Simulation summary

NaPuAs2O7 (P1); r2SCAN shifted to the HSE06 gap; index of refraction at 589 nm for light polarized 40° from the c-axis: 1.75; n(589 nm) at 46° from the a axis: 1.78; n(589 nm) at 31° from the b axis: 2.05
I4/mcm W2B(001) on P-6m2 WC(10-10), fit 2; r2SCAN+rVV10; work of separation W_sep: 6.65 J/m^2; shortest interatomic distance across the interface: 2.10 angstrom; contact potential V_c: -0.488 eV
Rb3CuSi4 (Pmmn); DFT (r2SCAN); c-axis electron effective mass: 0.31 mₑ; m_e*[100]: 0.77 mₑ; electron effective mass along b: 0.98 mₑ
Cr(110)/Sr-terminated SrZrO3(101) interface; r2SCAN+rVV10 with HSE06 band edges; n-type barrier height: 1.23 eV